[WC] GaRb2H5 in I4mm, tetragonal: unit cell volume (Z = 2) = 279.0 Å³
[revPBE+D3(BJ)] Pb2CO2 in I-4m2: unit cell volume (Z = 2) = 166.9 Å³, volume per atom = 16.69 Å³
[GGA-PBEsol] HgCd3Te4 in Cm, monoclinic: unit cell volume = 549.4 Å³, number of formula units Z = 2
[r²SCAN] Ni2Mg3Cu2O8 in C2/m, monoclinic: unit cell volume = 287.7 Å³, number of atoms in the cell = 30
[GGA-PBE] cubic perovskite lead(II) titanate: unit cell volume = 62.51 Å³, number of formula units Z = 1, volume per atom = 12.50 Å³
[r²SCAN] Mg2SrSb2 in P-3m1, trigonal: unit cell volume = 151.9 Å³, number of atoms in the cell = 5
[r2SCAN+U] NiGeO3 in R-3, rhombohedral: unit cell volume (hexagonal axes, Z = 6) = 288.9 Å³
[GGA-PBEsol] W2Ta5 in R-3m, rhombohedral: unit cell volume (hexagonal axes) = 356.9 Å³, number of formula units Z = 3
[SevenNet-l3i5 (machine-learned potential)] Ir5Rh4 in Immm: unit cell volume (18 atoms) = 261.3 Å³
[GGA-PBE] Zn2MgO3 in C2221, orthorhombic: unit cell volume (24 atoms) = 295.4 Å³
[r²SCAN] TaCuBa2Te5 in Pm, monoclinic: unit cell volume (Z = 8) = 2498 Å³
[rev-vdW-DF2] ZrTa2Al4 in I4/mmm: unit cell volume = 245.8 Å³, number of formula units Z = 2
[PET-OMat-S (machine-learned potential)] CdLi2GeBr6 in R3, rhombohedral: unit cell volume (hexagonal axes) = 810.2 Å³, number of formula units Z = 3
[r2SCAN+U] VCaRb2F6 in Fm-3m, cubic: unit cell volume = 640.4 Å³, number of atoms in the cell = 40, volume per atom = 16.01 Å³
[r²SCAN] MoV2B6 in P6/mmm, hexagonal: unit cell volume = 72.72 Å³, number of formula units Z = 1
[HSE] Al2RuFe in P4/mmm, tetragonal (remark: doubtful): unit cell volume = 52.60 Å³, number of atoms in the cell = 4
[HSE06+D3] ZnHg2Te3 in Cc, monoclinic: unit cell volume (24 atoms) = 751.0 Å³
[r2SCAN+rVV10] AuAgI6 in P-1, triclinic: unit cell volume (Z = 1) = 323.3 Å³
[r2SCAN+rVV10] GaSc4S2 in Cmcm, orthorhombic: unit cell volume = 543.5 Å³, number of atoms in the cell = 28
[r²SCAN] Au2PdMn6 in I4/mmm, tetragonal: unit cell volume (18 atoms) = 279.7 Å³
[GGA-PBEsol] Ta6WMo in Pmmm: unit cell volume (8 atoms) = 136.1 Å³, volume per atom = 17.01 Å³
[r²SCAN] NiMgB4 in Cmmm, orthorhombic: unit cell volume = 206.6 Å³, number of atoms in the cell = 24
[GAM] Ni2RuMo in C2/m, monoclinic: unit cell volume (Z = 2) = 101.6 Å³
[AM05] ZnAuPtPd in I4/mmm, tetragonal: unit cell volume = 236.4 Å³, number of formula units Z = 4